DFT results

Q: What does HSE06 give for Hg2PtF6 (space group I4/mmm)?
A: The unit-cell volume (Z = 2) is 436.1 Å³.

Task: estimate the r2SCAN+rVV10 result for ZnNbF6 (space group P312, No. 149).
Answer: unit-cell volume 99.81 Å³ and number of atoms in the cell 8

Task: estimate the PET-OMAD-S (machine-learned potential) result for InGaAl4Sb2As4 (space group Cm, No. 8).
Answer: unit-cell volume (24 atoms) 616.8 Å³

Task: estimate the MACE-MPA-0+D3(BJ) (machine-learned potential) result for trigonal Se (space group P3_121, No. 152).
Answer: unit-cell volume 86.16 Å³, number of atoms in the cell 3 and volume per atom 28.72 Å³

Task: estimate the PBEsol result for Ta4CN3 (space group P63/mmc).
Answer: unit-cell volume 171.2 Å³ and number of atoms in the cell 16

Task: estimate the r2SCAN result for CuZn2GaS4 (space group I-4, No. 82).
Answer: unit-cell volume (16 atoms) 305.0 Å³

Task: estimate the SevenNet-0 (machine-learned potential) result for In4AlGaN6 (space group Pm).
Answer: unit-cell volume (12 atoms) 172.4 Å³

Task: estimate the r2SCAN result for HfSn3S7Se (space group R3m, No. 160).
Answer: unit-cell volume (hexagonal axes, Z = 3) 868.2 Å³ and volume per atom 24.12 Å³

Q: What does r2SCAN give for Na2Pd2PaS4 (space group C2/m, No. 12)?
A: The unit-cell volume is 369.2 Å³ and the number of atoms in the cell is 18.

Task: estimate the r2SCAN result for Y3P2 (space group Pnma, No. 62).
Answer: unit-cell volume (Z = 4) 470.0 Å³

Task: estimate the HSE06 result for InNbCu4 (space group F-43m, No. 216).
Answer: unit-cell volume (Z = 4) 346.4 Å³ and volume per atom 14.43 Å³

Q: What does MACE-MPA-0 (machine-learned potential) give for Hg3Zn2CdS3Se3 (space group P31m, No. 157)?
A: The unit-cell volume is 316.4 Å³ and the number of formula units Z is 1.